Calculated properties

Cd3ZnSe4 (cadmium zinc selenide) (space group P-43m), V(Cd) center by r2SCAN+rVV10 with HSE06 band edges (remark: further charges may be stable) => unpaired-spin count for q = +2 0.00, unpaired-spin count for q = 0 0.00, unpaired-spin count for q = -1 1, unpaired-spin count for q = -2 0.00
Tl3Cu3Ta2S8 (thallium copper tantalum sulfide) (space group C2), Ta(Cu) center, Wyckoff position 4c at (0.13, 0.25, 0.68) by r2SCAN+rVV10 with HSE06 band edges => unpaired-spin count for q = +3 1, unpaired-spin count for q = +1 1, unpaired-spin count for q = 0 0.00, unpaired-spin count for q = -1 1
YZnAsO (space group P4/nmm), V(O) center by r2SCAN with HSE06 band edges (remark: further charges may be stable) => unpaired-spin count for q = +2 0.00, unpaired-spin count for q = +1 1, unpaired-spin count for q = 0 0.00
Ca2GeSiN4 (space group I-4), Li(Ca) center, position 2a, x/a = 0, y/b = 0, z/c = 0 by r2SCAN with HSE06 band edges (remark: further charges may be stable) => unpaired-spin count for q = 0 1, unpaired-spin count for q = -1 0.00